In$_4$P$_6$N$_{12}$S in Cm
functional: r²SCAN + spin-orbit coupling
remark: The undoped crystal's own electrons and holes change the coefficient by 10 μV/K or more up to 10¹⁹ per cm³ at 900 K, and the second set's often at heavier doping and lower temperature too. Those values hang on the gap, and on giving electrons and holes the same relaxation time. r2SCAN usually makes a gap too narrow. HSE06 gives these bands a gap of 1.52 eV
undoped carriers of each sign (600 K): 1.9e+16 per cm³
undoped carriers of each sign (900 K): 1e+18 per cm³

CaAgSb in Pnma
functional: HSE06 + spin-orbit coupling
undoped carriers of each sign (300 K): 1.2e+16 per cm³
undoped carriers of each sign (600 K): 8.9e+17 per cm³
undoped carriers of each sign (900 K): 5e+18 per cm³